Simulation summary

| Compound | Space group | Case | Functional | Average lattice thermal conductivity at 300 K (r2SCAN+rVV10) [W/mK] | Minimum over directions of the lattice thermal conductivity κl at 300 K from r2SCAN Boltzmann transport [W/mK] | κL,max/κL,min at 300 K (r2SCAN, BTE) | Mean phonon Γ/ω at 300 K (r2SCAN BTE) [%] | off-diagonal share of the lattice thermal conductivity at 300 K from r2SCAN Boltzmann transport [%] |
|---|---|---|---|---|---|---|---|---|
| As₂CaMgZn | No. 156 | temperature: 300 | Boltzmann equation in r2SCAN+rVV10 | 4.81 | 3.74 | 1.43 | 1.17 | 2.10 |